First-principles data

ScRb2CsCl6 (P21/c, no. 14) | r2SCAN+rVV10 | convex hull distance ΔE_hull: 42 meV/atom | energy of cohesion: 3.88 eV per atom | ρ_calc: 2.86 g/cc
Ba3RuO6 (P21/c) | r²SCAN | ratio of bulk modulus to shear modulus: 4.99 | longitudinal sound velocity: 4.49 km s⁻¹ | transverse acoustic velocity: 1.78 km s⁻¹ | average sound speed v_avg: 2.02 km s⁻¹ | T_Debye: 235 K | lower limit of lattice thermal conductivity: 0.69 W/mK
glassy Si4N2O5, Mo dopant on a Si site (Mo_Si), mean over sites | HSE (remark: this method failed its lab check in oxides; a learned potential made the glass; HSE06 spreads holes too much in silica; often metastable) | E(2+/+) - E_VBM: -0.22 eV | E_CBM - E(2+/+): 5.67 eV
rhombohedral BiBaO3 (R-3, no. 148), O vacancy (V_O), in the growth that favours it most | r2SCAN with HSE06 band edges (remark: further charges may be stable) | formation energy in the +2 charge state with the Fermi level at the valence band maximum: -0.62 eV | formation energy in the 0 charge state with the Fermi level at the valence band maximum: 0.84 eV | formation energy in the -2 charge state with the Fermi level at the valence band maximum: 2.63 eV
PaBr3 (P-1, no. 2) | r2SCAN+rVV10 | formation energy from the elements: -1.55 eV per atom
LaCsSiS4 (P21/m, no. 11) | r2SCAN+rVV10 shifted to the HSE06 gap | zero-frequency electronic refractive index: 2.15 | high-frequency dielectric constant: 4.64 | index of refraction n for 589 nm light: 2.24 | optical anisotropy Δn in the long-wavelength limit: 0.060 | double refraction for 589 nm light: 0.075 | Abbe number: 19
CaGaN (P4/nmm) | r²SCAN | relative increase in electrical resistivity with temperature at 300 K: 0.38 % per K | electrical resistivity at 77 K: 2.3 μΩ·cm | 8 nm wire resistivity at 300 K along the best of three axes: 21 μΩ·cm | current-weighted electron mean free path at 300 K: 18 nm | Drude momentum relaxation time at 300 K: 20 fs | electronic heat conductivity λe at 300 K by the Wiedemann–Franz–Lorenz law: 52 W/mK
Zr2Ni3AuAl2 (P3m1) | r²SCAN | intensity reflection coefficient at 450 nm: 49 % | intensity reflection coefficient at 550 nm: 48 % | intensity reflection coefficient at 633 nm: 43 % | intensity reflection coefficient at 650 nm: 42 %
largely disordered SrTa on amorphous HfO2 with 2 O/nm² between them | r²SCAN (remark: a learned potential made the glass) | vacuum work function of the separated metal slab: 2.779 eV | work of separation W_sep without relaxation: 3.028 J/m²
Lu2Fe2O7 (Fd-3m) | r2SCAN+U | V/N: 11.1 Å³ per atom
Al2Cu3Mg (P4/mmm, no. 123) | r²SCAN | bulk modulus: 108 GPa
Ga2Ti6O13 (C2/m) | r²SCAN | V/N: 12.6 Å³ per atom
Zr3TaS8 (R-3m) | r2SCAN+rVV10 | ρλ along the worst axis: 70.4 ×10⁻¹⁶ Ω m²
Sn5SSe5Te4 (P3m1, no. 156), -2% biaxial strain in the (0001) plane | LDA | calculated bandgap: 0.00 eV
NiTe5 (Cmmm) | r2SCAN+rVV10 | first-neighbor distance r(Ni–Te): 2.59 Å | closest Te–Te contact distance: 2.98 Å
cubic antiperovskite Ca3GeO (Pm-3m) | r²SCAN | formation energy from the elements: -1.74 eV per atom
Al2RuW (I4/mmm, no. 139), on the lattice of WRuNi2 | r²SCAN | average distance from each atom to its closest neighbor: 2.573 Å | Al-site bond length averaged over the 12 nearest neighbours: 2.605 Å
RbBe2BO3F2 (R-3c, no. 167), hole-type charge carriers | HSE06 with spin–orbit coupling | Seebeck coefficient at 300 K and a carrier concentration of 1e+18 cm⁻³: 712 μV/K | Seebeck coefficient at 300 K and a carrier concentration of 1e+19 cm⁻³: 514 μV/K | Seebeck coefficient at 300 K and a carrier concentration of 1e+20 cm⁻³: 317 μV/K | Seebeck coefficient at 300 K and a carrier concentration of 1e+21 cm⁻³: 128 μV/K
Na3GeTe3 (P21/c, no. 14) | r2SCAN+rVV10 | mean atoms-in-molecules (AIM) charge on Na: 0.85 e | mean atoms-in-molecules (AIM) charge on Ge: 0.36 e | mean atoms-in-molecules (AIM) charge on Te: -0.97 e
Pt2RhB (Pmmn, no. 59) | r²SCAN | absorptive part of the interband relative permittivity at 3 eV: 11 | absorptive part of the interband relative permittivity at 5 eV: 7.1
tetragonal ZnSnAs2(100)/cubic AlP(100) interface | r2SCAN+rVV10 | minimum interfacial distance: 2.33 Å | interfacial dipole shift: -1.01 eV
C15H19CoO (P-1, no. 2) | r2SCAN+rVV10 | convex hull distance ΔE_hull: 169 meV/atom | energy of cohesion: 4.73 eV per atom | ρ_calc: 1.46 g/cc
GaAg2 (Cmcm, no. 63) | r²SCAN | avg. Bader vol. (Ag): 17.5 Å3 | avg. Bader vol. (Ga): 15.7 Å3
Rb2SeF6 (P-3m1) | r²SCAN | hole effective mass mh* in the (001) plane: 5.2 mₑ | hole mass parallel to the c-axis: 30 mₑ
ZrSi2C3 (P3m1, no. 156) | r²SCAN (remark: doubtful) | direction-averaged optical dielectric constant: 11.61 | long-wavelength refractive index n∞ averaged over polarisation directions: 3.408
PuYCsI6 (P312, no. 149) | HSE | calculated bandgap: 1.47 eV
IrScSrO6 (P312, no. 149), at 300 K | r²SCAN | median mean free path of heat carriers: 19 nm | median vg (heat carriers): 2.2 km s⁻¹ | median relaxation time τ of the heat carriers: 8.1 ps
Ti2CaBa3O8 (P-3m1, no. 164) | r²SCAN | avg. Bader vol. (Ba): 24.7 Å3 | avg. Bader vol. (Ca): 11.0 Å3 | avg. Bader vol. (Ti): 8.1 Å3 | avg. Bader vol. (O): 16.5 Å3
AlRaO6I (P312, no. 149) | PET-MAD-S 1.6 (machine-learned potential) | V/N: 14.9 Å³ per atom
FeMo3B3 (Cmcm, no. 63) | r²SCAN | stiffness matrix element C11: 501 GPa | stiffness matrix element C12: 212 GPa | stiffness matrix element C13: 174 GPa | stiffness matrix element C22: 505 GPa | stiffness matrix element C23: 202 GPa | stiffness matrix element C33: 521 GPa
wurtz-stannite CdAg2GeS4, Ge 3d5/2 core level | HSE | core-level binding energy referenced to the VBM: 29.69 eV
AlTaTi2 (P4/mmm, no. 123) | r²SCAN | stiffness matrix element C11: 157 GPa | stiffness matrix element C12: 119 GPa | stiffness matrix element C13: 93.4 GPa | stiffness matrix element C33: 165 GPa | stiffness matrix element C44: 90.7 GPa | stiffness matrix element C66: 86.9 GPa